Calculated properties

With r2SCAN+rVV10, we obtain for rhombohedral AuBi₂As [R3m] a reflectivity at 450 nm of 78 %, a reflectivity at 550 nm of 76 %, a reflectivity at 633 nm of 78 % and a reflectivity at 650 nm of 78 %. With DFT-r2SCAN, we obtain for tetragonal MgRhAg₂ [P4/mmm] a reflectivity at 450 nm of 55 %, a reflectivity at 550 nm of 53 %, a reflectivity at 633 nm of 57 % and a reflectivity at 650 nm of 57 %. With DFT-r2SCAN, we obtain for orthorhombic MgRh₂Ga₃ [Cmmm] a reflectivity at 450 nm of 29 %, a reflectivity at 550 nm of 46 %, a reflectivity at 633 nm of 58 % and a reflectivity at 650 nm of 59 %. Calculations on tetragonal Zr₄AlGe [I422] with DFT-r2SCAN yield a reflectivity at 450 nm of 50 %, a reflectivity at 550 nm of 49 %, a reflectivity at 633 nm of 51 % and a reflectivity at 650 nm of 51 %. With DFT-r2SCAN, we obtain for Y2Hf2N3 [C2/m] a reflectivity at 450 nm of 37 %, a reflectivity at 550 nm of 37 %, a reflectivity at 633 nm of 46 % and a reflectivity at 650 nm of 49 %. Calculations on tetragonal PrNi₉Si₂ [I4₁/amd] with DFT-r2SCAN yield a reflectivity at 450 nm of 60 %, a reflectivity at 550 nm of 65 %, a reflectivity at 633 nm of 67 % and a reflectivity at 650 nm of 67 %. With DFT-r2SCAN, we obtain for orthorhombic Ta₁₄NbW [Cmmm] a reflectivity at 450 nm of 44 %, a reflectivity at 550 nm of 39 %, a reflectivity at 633 nm of 49 % and a reflectivity at 650 nm of 54 %. Calculations on Ca2Au3Sn [Fmmm] with DFT-r2SCAN yield a reflectivity at 450 nm of 47 %, a reflectivity at 550 nm of 48 %, a reflectivity at 633 nm of 64 % and a reflectivity at 650 nm of 67 %.